Calculations on ScHfAl (P4/nmm, No. 129) with PET-OMat-S (machine-learned potential) yield a cell volume V of 131.8 Å³, a number of atoms in the cell of 6 and a volume per atom of 21.97 Å³.
Calculations on ikunolite (Bi4S3) (R-3m) with r2SCAN+rVV10 yield a unit cell volume (hexagonal axes, 21 atoms) of 598.3 Å³ and a volume per atom of 28.49 Å³.
With PBEsol, we obtain for Ni₃Sn (Pmmn, No. 59) a unit cell volume (8 atoms) of 99.37 Å³.
Calculations on Mg₄S₂SeTe (Cm, No. 8) with PBEsol yield a unit cell volume of 413.5 Å³ and a number of formula units Z of 2.
Calculations on In₂B₃PSb₄ (R3m, No. 160) with PET-OMat-S (machine-learned potential) yield a volume of the unit cell (hexagonal axes) of 677.9 Å³ and a number of atoms in the cell of 30.
Calculations on Ag₂NiAu (P4/mmm, No. 123) with HSE06 yield a volume of the unit cell (4 atoms) of 63.02 Å³.
With PBE+D3(BJ), we obtain for PbF₄ (lead tetrafluoride) (I4/mmm, No. 139) a cell volume V (Z = 2) of 156.0 Å³.
Calculations on Ti2VC (P63/mmc) with HSE06 yield a unit cell volume of 104.9 Å³ and a number of atoms in the cell of 8.
Calculations on GaAl4AsSb4 (R3m) with PET-OMAD-S (machine-learned potential) yield a conventional cell volume (hexagonal axes) of 835.8 Å³ and a number of formula units Z of 3.
With r²SCAN, we obtain for RbLaIn₂I₆ (R3, No. 146) a unit-cell volume (hexagonal axes) of 1507 Å³ and a number of formula units Z of 3.
With rev-vdW-DF2, we obtain for TaSiCSn (P3m1, No. 156) a volume of the unit cell (Z = 3) of 198.9 Å³.
Calculations on Sr3CoO6 (C2/m) with HSE06 yield a cell volume of 277.2 Å³, a number of formula units Z of 2 and a volume per atom of 13.86 Å³.
Calculations on Hf₃Zr₂Ga₃ (P6₃/mcm, No. 193) with r²SCAN yield a unit cell volume (Z = 2) of 317.6 Å³ and a volume per atom of 19.85 Å³.
Calculations on rock-salt SnTe (Fm-3m) with MS2 yield a conventional cell volume (8 atoms) of 248.3 Å³.
With PBEsol, we obtain for Ba₂HfSe₄ (P2₁/m, No. 11) a conventional cell volume (14 atoms) of 447.8 Å³ and a volume per atom of 31.99 Å³.
With PBEsol, we obtain for Sn2Ge3Si3 (R3m) a unit-cell volume (hexagonal axes) of 587.1 Å³ and a number of atoms in the cell of 24.
With PET-OMat-S (machine-learned potential), we obtain for L12 Pt₃In a volume of the unit cell (4 atoms) of 66.31 Å³.
Calculations on RbNaY₂O₄ (P2/m, No. 10) with r²SCAN yield a unit cell volume of 127.0 Å³, a number of formula units Z of 1 and a volume per atom of 15.87 Å³.
Calculations on MoIn₁₀S₂ (P3m1, No. 156) with r2SCAN+rVV10 yield a volume of the conventional unit cell of 311.5 Å³, a number of formula units Z of 1 and a volume per atom of 23.96 Å³.
Calculations on LiLa₂AuO₂Te₂ (P4̄m2, No. 115) with r²SCAN yield a conventional cell volume (Z = 1) of 174.2 Å³ and a volume per atom of 21.77 Å³.
With r2SCAN+rVV10, we obtain for Y₂InSe (P6₃/mmc, No. 194) a unit-cell volume (8 atoms) of 212.4 Å³.
Calculations on CsLa₂AgS₄ (Cmcm, No. 63) with r2SCAN+rVV10 yield a volume of the unit cell of 898.9 Å³, a number of formula units Z of 4 and a volume per atom of 28.09 Å³.
Calculations on BaSrHf₂S₆ (P6̄m2, No. 187) with PBEsol yield a volume of the unit cell (10 atoms) of 237.0 Å³.
With r2SCAN+rVV10, we obtain for Cs₃As (cesium arsenide) (P6₃/mmc, No. 194) a unit-cell volume (8 atoms) of 374.2 Å³ and a volume per atom of 46.78 Å³.
Calculations on Ho₂AgO₄ (Cmce, No. 64) with r²SCAN yield a unit cell volume (Z = 4) of 374.9 Å³.
Calculations on HfMo2O8 (P-3m1) with rev-vdW-DF2 yield a cell volume (11 atoms) of 176.9 Å³.
Calculations on Cd₃ZnTe₃Se (Amm2, No. 38) with AM05 yield a cell volume V (16 atoms) of 497.7 Å³ and a volume per atom of 31.11 Å³.
Calculations on Li4SO (P4/mmm) with PBE yield a unit cell volume (Z = 1) of 70.32 Å³ and a volume per atom of 11.72 Å³.
With PBE, we obtain for La₂YAl₃O₉ (Cmmm, No. 65) a unit-cell volume (Z = 2) of 322.7 Å³ and a volume per atom of 10.76 Å³.
Calculations on PbZrO3 (R-3) with r²SCAN yield a cell volume V (hexagonal axes) of 524.1 Å³ and a number of formula units Z of 6.
Calculations on TlGe3SbTe5 (R3m) with r2SCAN+rVV10 yield a conventional cell volume (hexagonal axes) of 879.9 Å³, a number of formula units Z of 3 and a volume per atom of 29.33 Å³.
With r²SCAN, we obtain for CoPSe (Pbca) a unit cell volume (24 atoms) of 352.8 Å³ and a volume per atom of 14.70 Å³.